With r²SCAN, we obtain for the (105) face of LuAl4 (space group Imma, no. 74) (remark: on (105), next to Al and Lu) an activation barrier E_a for dissociative adsorption of N2(g) calculated with the r2SCAN functional of 0.60 eV, a r²SCAN barrier height ΔE‡ for dissociating adsorbed N2 of 0.19 eV and a dissociative chemisorption energy of N2 with fragments on neighbouring sites at the r²SCAN level of -2.98 eV.